First-principles data

Calculations on BaNi3S3 [P6_3/m] with r2SCAN meta-GGA yield an E_hull of 72 meV atom⁻¹, an E_coh per atom of 4.48 eV/atom, a DOS at the Fermi level of 0.35 per eV per atom, a γ_band of 5.81 mJ/(mol K²) and a crystal density of 5.39 g cm⁻³.
With r2SCAN meta-GGA, we obtain for NbPd14Ag [P4/mmm] an E_hull of 27 meV atom⁻¹, an E_coh per atom of 4.32 eV/atom, a DOS at the Fermi level of 0.82 per eV per atom, a γ_band of 30.9 mJ/(mol K²) and a crystal density of 11.58 g cm⁻³.